DFT results

Task: estimate the r2SCAN+rVV10 result for amorphous Ge44As20Te36 (remark: a learned potential made the glass).
Answer: S_vib(300 K) 5.10 k_B per atom and E_ZPE 24.1 meV atom⁻¹

Q: What does PBEsol+DMFT give for CoPtCu intermetallic (Imm2, No. 44)?
A: The electronic specific heat coefficient Cel/T is 79.50 mJ/(mol K²).